First-principles data

Q: What does DFT (r2SCAN) give for orthorhombic Sc4CBiSb [Cmcm]?
A: The modulus of elasticity in shear is 44.2 GPa, the modulus of elasticity is 112 GPa, the Poisson coefficient is 0.26, the ρ is 5.79 g/cc, the K is 78.5 GPa and the universal anisotropy is 0.92.

Q: What does DFT (r2SCAN) give for cubic Ta8CN7 [Fm-3m]?
A: The modulus of elasticity in shear is 137 GPa and the modulus of elasticity is 364 GPa.

Q: What does DFT (r2SCAN) give for tetragonal VMoRh [P4/nmm]?
A: The modulus of elasticity in shear is 89.5 GPa, the modulus of elasticity is 238 GPa, the Poisson coefficient is 0.33, the ρ is 9.64 g/cc, the K is 235 GPa and the universal anisotropy is 0.15.

Q: What does DFT (r2SCAN) give for orthorhombic BaB4S7 [Pmn21]?
A: The modulus of elasticity in shear is 54 GPa and the modulus of elasticity is 129 GPa.

Q: What does DFT (r2SCAN) give for tetragonal Mg3HfPd4 [P4/mmm]?
A: The modulus of elasticity in shear is 32.2 GPa, the modulus of elasticity is 87.3 GPa, the Poisson coefficient is 0.36, the ρ is 8.50 g/cc, the K is 101 GPa and the universal anisotropy is 2.7.

Q: What does DFT (r2SCAN) give for trigonal LuCuTe2 [P3m1]?
A: The modulus of elasticity in shear is 27 GPa and the modulus of elasticity is 69 GPa.

As measured, RbPbPS4 (phase not stated) has a density of 4.053 g/cm³ (153 K, X-ray density, below the 182-184 K transition).
Task: estimate the r2SCAN+rVV10 result for orthorhombic RbPbPS4 [P212121].
Answer: modulus of elasticity in shear 6.4 GPa, modulus of elasticity 17.4 GPa, Poisson coefficient 0.36, ρ 4.04 g/cc, K 19.5 GPa and universal anisotropy 9.8

Q: What does DFT (r2SCAN) give for V5B6 [I41/amd]?
A: The modulus of elasticity in shear is 254 GPa and the modulus of elasticity is 591 GPa.

Task: estimate the r2SCAN+U result for monoclinic NiTeO4 [P21/c].
Answer: modulus of elasticity in shear 93.2 GPa, modulus of elasticity 235 GPa, Poisson coefficient 0.26, ρ 6.29 g/cc, K 159 GPa and universal anisotropy 1.5

Q: What does r2SCAN+rVV10 give for BaSr2As2 [P-3m1]?
A: The modulus of elasticity in shear is 16.4 GPa, the modulus of elasticity is 42.1 GPa, the Poisson coefficient is 0.29, the ρ is 4.28 g/cc, the K is 29.8 GPa and the universal anisotropy is 2.1.

Task: estimate the DFT (r2SCAN) result for monoclinic MoRh6Ir2 [C2/m].
Answer: modulus of elasticity in shear 175 GPa, modulus of elasticity 440 GPa, Poisson coefficient 0.26, ρ 14.5 g/cc, K 304 GPa and universal anisotropy 0.32

Task: estimate the DFT (r2SCAN) result for orthorhombic LuB2C [Pbam].
Answer: modulus of elasticity in shear 160 GPa and modulus of elasticity 378 GPa

Task: estimate the DFT (r2SCAN) result for hexagonal Ba2SrSi6 [P6/mmm].
Answer: modulus of elasticity in shear 15.4 GPa, modulus of elasticity 42.2 GPa, Poisson coefficient 0.37, ρ 4.01 g/cc, K 54.6 GPa and universal anisotropy 14

Q: What does r2SCAN+rVV10 give for CuPS4 [C2/c]?
A: The modulus of elasticity in shear is 7.4 GPa, the modulus of elasticity is 19.5 GPa, the Poisson coefficient is 0.31, the ρ is 2.56 g/cc, the K is 11.1 GPa and the universal anisotropy is 21.

Q: What does DFT (r2SCAN) give for monoclinic CsCr5Se8 [C2/m]?
A: The modulus of elasticity in shear is 32.2 GPa, the modulus of elasticity is 80.2 GPa, the Poisson coefficient is 0.25, the ρ is 5.42 g/cc, the K is 51.0 GPa and the universal anisotropy is 0.43.

Task: estimate the DFT (r2SCAN) result for HfMn2Be3 [P6/mmm].
Answer: modulus of elasticity in shear 108 GPa and modulus of elasticity 247 GPa

Q: What does DFT (r2SCAN) give for orthorhombic AuPb4 [Ccce]?
A: The modulus of elasticity in shear is 8 GPa and the modulus of elasticity is 22 GPa.